1. As6NiP2Ru3 [P2/m, #10]: DFT (r2SCAN) permittivity at 633 nm (ε1) 19, permittivity at 633 nm (ε2) 13
2. BNd3O9W [P63, #173]: DFT (r2SCAN) electron mass (in the ab plane) 4.9 m_e, electron mass (along c) 2.0 m_e